r2SCAN run on MnAl2Si (No. 102) finished: formation energy = -0.1 eV/atom
r2SCAN run on Rh2AsBi (P21/c) finished: formation energy = -0.4 eV/atom